First-principles data

At the Boltzmann equation in r2SCAN+U level, T′-phase praseodymium cuprate shows a share of the lattice thermal conductivity that is tunnelling between modes at 300 K by the Boltzmann equation in r2SCAN+U of 4.00 % and a mean width of the phonons, as a share of their frequency, at 300 K by the Boltzmann equation in r2SCAN+U of 2.50 %.